We ran r2SCAN on hexagonal CaAgSn (No. 187) and found that its average interband ε₂ between 800 and 2500 nm is 17.

When cubic Sr2HfSnO6 (No. 225) is calculated with HSE06, the theoretical minimum direct band gap is 5.76 eV, the theoretical fundamental gap including spin–orbit effects is 5.76 eV and the theoretical lowest direct bandgap including spin-orbit interaction is 5.76 eV.

When single-layer MoS2/TiC(100) is calculated with r2SCAN+rVV10, the work of adhesion W_adh for rigid separation is 0.450 J m⁻², the interlayer distance is 3.12 Å, the work function Φ of the contact is 4.66 eV and the shift of the vacuum level caused by the 2D overlayer is 0.0795 eV.

We ran r2SCAN on a tetragonal Ta4FeP(100) slab (No. 124) (Ta-terminated, with Ta and Fe beneath) and found that its work function is 4.0 eV.